{"compound": "rhombohedral Ce3La6N10", "space_group": "R3m, rhombohedral", "method": "r²SCAN", "V/N [Å³/atom]": 18}
{"compound": "cubic Cu4PdNb", "space_group": "F-43m, cubic", "method": "r²SCAN", "V/N [Å³/atom]": 13}